formula & symmetry & theory & small-sphere absorption in water over the 400–700 nm range [μm²/μm³] & small-sphere absorption in water over the 700–1350 nm range [μm²/μm³] \\
\hline
La3Hf & I4/mmm & r²SCAN & 13 & 3.0 \\